DFT results

NaZn2AlS4 (space group I-42m) by DFT-PBEsol → E_f -0.97 eV/atom
Mo3V (space group Fm-3m) by SG4 → E_f -0.10 eV/atom
RhPdCuAl (space group F-43m) by hybrid DFT (HSE06) → E_f -0.78 eV/atom
SnCu2Tl2Te4 (space group Fmm2) by hybrid DFT (HSE06) → E_f -0.28 eV/atom
V12Ni8GeSi3 (space group R-3m) by DFT (r2SCAN) → E_f -0.32 eV/atom
Pb3Zn2Te5 (space group I-4m2) by DFT (LDA) → E_f -0.13 eV/atom
Sb2OS2 (space group P4/nmm) by r2SCAN+rVV10 → E_f -0.63 eV/atom
SnAu3Ba2Ge4 (space group P-4m2) by DFT (r2SCAN) → E_f -0.49 eV/atom
AlInCu2OSe3 (space group P1) by DFT-PBEsol → E_f -0.67 eV/atom
ordered Cs2S0.5Se0.5 (space group P4/mmm) by PET-OMat-S (machine-learned potential) → E_f -1.05 eV/atom
Ca5In2P6 (space group Pbam) by DFT (r2SCAN) → E_f -1.09 eV/atom
W2TaZrSi2 (space group Fmm2) by hybrid DFT (HSE06) → E_f -0.39 eV/atom
Zr6C2N (space group P42/mnm) by DFT (r2SCAN) → E_f -0.92 eV/atom
C15b Laves phase SnCu4Mg by DFT (r2SCAN) → E_f -0.12 eV/atom
Tl2GeCl4 (space group I4/mmm) by r2SCAN+rVV10 → E_f -1.07 eV/atom
CdSr2O2I2 (space group P21/c) by r2SCAN+rVV10 → E_f -2.10 eV/atom
VHfTe4 (space group P2/m) by r2SCAN+rVV10 → E_f -0.69 eV/atom
CuGeNS (space group P63mc) by hybrid DFT (HSE06) (remark: doubtful: it includes the strain energy of another functional's geometry) → E_f 0.75 eV/atom
SnMgCs2P2 (space group P-4m2) by DFT (r2SCAN) → E_f -0.44 eV/atom
Ni5Ta (space group F-43m) by DFT-PBEsol → E_f -0.26 eV/atom
Ba2Mg3CdGe4 (space group C222) by DFT-PBEsol → E_f -0.49 eV/atom
KH2NiPO5 (space group Pmn21) by hybrid DFT (HSE06) → E_f -1.85 eV/atom
HgAu2GeTe4 (space group I-42m) by SevenNet-0 (machine-learned potential) → E_f -0.16 eV/atom
NiCN2 (space group R-3m) by PET-OMat-S (machine-learned potential) → E_f 0.18 eV/atom
PbCd2S3 (space group P-3m1) by hybrid DFT (HSE06) (remark: doubtful: it includes the strain energy of another functional's geometry) → E_f -0.58 eV/atom
Ba2Pt3 (space group P-3m1) by hybrid DFT (HSE06) → E_f -0.68 eV/atom
CdSmCsSe3 (space group Cmcm) by r2SCAN-L → E_f -1.54 eV/atom
GaNdC (space group C2/m) by DFT (r2SCAN) → E_f -0.56 eV/atom
Fe3InAl2 (space group P4/mmm) by DFT-PBEsol → E_f -0.10 eV/atom
Hg4PbSe2Te3 (space group R3m) by MACE-MPA-0 (machine-learned potential) → E_f -0.19 eV/atom
Al3Pt7 (space group C2/m) by DFT (r2SCAN) → E_f -0.81 eV/atom
NiTe2 (space group Fd-3m) by r2SCAN+rVV10 → E_f -0.22 eV/atom; vs experiment: NiTe2 (P-3m1): formation enthalpy = -21 kcal/mol (298 K)